Calculations on monoclinic Cd₃₁PoSe₂₄S₈ [No. 8] with HSEsol yield a calculated band gap of 1.01 eV.
With HSE06+D3(BJ), we obtain for C4H4N8 [P21/c] (at 4 GPa) a calculated band gap of 3.14 eV.
With HSE06, we obtain for hexagonal NaHg₂O₂I [No. 180] a calculated band gap of 2.55 eV.
With PBEsol, we obtain for orthorhombic Si₂CSn [No. 25] (under 3 GPa pressure) a calculated band gap of 0.00 eV.
Calculations on orthorhombic Li₂Ge₂S₅ [No. 44] with HSE06 yield a calculated band gap of 2.31 eV.
Calculations on tetragonal KMnIrP₂ [No. 119] with HSE06 yield a calculated band gap of 0.00 eV.
Calculations on monoclinic Bi₂NiRhO₈ [No. 10] with HSE06 yield a calculated band gap of 0.98 eV.
Calculations on L12 Fe3Pt [Pm-3m] (+1.2% biaxial strain in the (110) plane) with HSE06 yield a calculated band gap of 0.00 eV.